Simulation summary

- SrCaMgSbAs in Cmc2$_1$, lithium atom occupying a magnesium lattice site: r²SCAN+rVV10 with HSE06 band edges (0/-1) CTL above the VBM 0.05 eV, (0/-1) CTL below the CBM 1.51 eV